DFT results

Calculations on MnFeS2 (No. 115) (under biaxial strain of -1.5% in the (001) plane, other dimensions fixed) with rev-vdW-DF2 (remark: not the ground state; doubtful) yield a local orbital moment on the most magnetic species of 0.013 Bohr magnetons, a strain energy of 3.320 meV per atom and an avg. in-plane stress (+ = tension) of -1.653 GPa.